First-principles data

- CsAlSeS in Ama2, [001] axis strained uniaxially by -0.5%: r²SCAN (remark: without LO-TO splitting) ω<sub>max</sub>(Γ) 501 cm-1
- AcMg<sub>3</sub>Zn<sub>2</sub>(11-20) in P6/mmm: r²SCAN non-dissociative CH<sub>4</sub> adsorption energy with the r2SCAN functional -0.16 eV
- syngenite K<sub>2</sub>Ca(SO<sub>4</sub>)<sub>2</sub>·H<sub>2</sub>O: r2SCAN shifted to the HSE06 gap direct absorption edge (α = 1 μm⁻¹) 8.67 eV, computed onset–gap separation (E<sub>onset</sub> − E<sub>gap</sub>) 1.22 eV, direct absorption edge (α = 10 μm⁻¹) 9.24 eV, direct absorption coefficient at 589 nm 0.00 per μm, ideal PCE at 0.5 μm absorber thickness (direct transitions only) 0.0 %
- ZrNbFe in Amm2: r²SCAN plasma frequency 1.62 eV, RMS Fermi velocity 1.46 ×10⁵ m/s, ρλ 29.8 ×10⁻¹⁶ Ω m², minimum plasma energy ħω_p 0.88 eV, maximum plasma frequency 1.91 eV, figure of merit ρλ along the optimal transport axis 21.6 ×10⁻¹⁶ Ω m²
- FeRuIrSi in F-43m: r²SCAN magnitude of the spin contribution to the iron magnetic moment in the presence of SOC 3.31 Bohr magnetons, magnitude of the spin contribution to the ruthenium magnetic moment in the presence of SOC 0.74 Bohr magnetons, magnitude of the spin contribution to the iridium magnetic moment in the presence of SOC 0.47 Bohr magnetons, net spin magnetic moment including spin–orbit interaction 4.55 μB per formula unit
- Rb<sub>3</sub>BiU<sub>3</sub>Se<sub>8</sub> in R-3m: r2SCAN+rVV10 mean atomic volume 33.3 Å³ per atom
- Lu<sub>2</sub>AlSi<sub>2</sub> in Immm: r²SCAN real permittivity ε′ at 633 nm 6.0, imaginary relative permittivity (2nk) at 633 nm 21
- Mg<sub>2</sub>Ir<sub>3</sub>Sn in P-3m1: r²SCAN minimum magnesium–iridium bond distance d<sub>min</sub> 2.66 angstrom, minimum iridium–tin bond distance d<sub>min</sub> 2.71 angstrom
- Ba<sub>2</sub>MgZn<sub>7</sub> in P-4m2: r²SCAN average Bader charge of Ba 1.20 e, average Bader charge of Mg 1.30 e, average Bader charge of Zn -0.53 e
- Y<sub>2</sub>SnTe in P4/mmm: HSE computed fundamental gap including spin–orbit effects 0.00 eV
- Ba2BiBr in R-3m: r2SCAN+rVV10 splitting of the top two valence bands 0.00 eV
- Ba2NdAg2 in P4/mbm, no. 127, face: (0 0 1): a learned potential, on slabs that it relaxed and DFT didn't average surface energy of the equilibrium crystal shape from slabs relaxed with a machine-learned potential rather than DFT 0.65 J m⁻², relative area of the predominant {hkl} family on the equilibrium crystal shape (ECS), from MLIP-optimized slabs without DFT reoptimization 27 %, flatness of the Wulff construction from slabs optimized with a machine-learned interatomic potential and not with DFT 1, elongation of the Wulff construction from slabs optimized with a machine learning interatomic potential but not with DFT 1.09, sphericity of the equilibrium crystal shape from slabs relaxed with a machine-learning potential rather than DFT 0.97, area fraction of {001} facets in the Wulff shape (MLIP-relaxed slabs, no DFT relaxation) 3 %
- a-Al<sub>2</sub>O<sub>3</sub> with a largely disordered IrSc metal gate, with 7 interfacial O atoms per nm²: r2SCAN with HSE06 band edges (remark: a learned potential made the glass; doubtful) p-SBH 4.471 eV
- orthorhombic V<sub>2</sub>O<sub>5</sub> in Pmmn, C-on-O substitution (C<sub>O</sub>), crystallographic site 2a located at 0.25, 0.25, 0.01: r2SCAN+rVV10 with HSE06 band edges (remark: further charges may be stable) zero-phonon line for hole capture in charge state +3 1.65 eV, Franck-Condon shift d<sub>FC</sub> for capture of a hole by a center of charge +3 0.45 eV, mean phonon energy ħω for hole capture at q = +3 74 meV, Huang–Rhys factor S (lower bound, hole capture, q = +3) 6.1, classical barrier ΔE<sub>b</sub> for non-radiative hole capture in the +3 charge state 0.79 eV, free-to-bound emission peak (radiative hole capture, initial q = +3) 1.20 eV
- AlPaVO6 in P312: r²SCAN n(V 3d) per atom summed over filled states 2.9, occupied V 3d band center relative to the valence band maximum -3.91 eV, n(O 2p) per atom summed over filled states 4.8, occupied O 2p band center relative to the valence band maximum -4.15 eV
- Mg<sub>3</sub>WN<sub>4</sub> in C2/m, ε<sub>biax</sub> = -0.5% in the (001) plane: HSE computed lowest direct bandgap 3.679 eV, hole effective mass m<sub>h</sub>* harmonically averaged over directions 0.767 m_0, strain energy 0.311 meV atom⁻¹, average in-plane stress (σ<sub>xx</sub> + σ<sub>yy</sub>)/2 (tensile > 0) -0.676 GPa